Calculated properties

r2SCAN with dielectric-dependent hybrid r2SCAN band edges predicts that SiO2 on Si(111), abrupt model (remark: the glass was annealed by switching bonds; doubtful; this method missed its lab check) has a barrier from the valence band of Si to the conduction band of SiO₂ of 4.37 eV.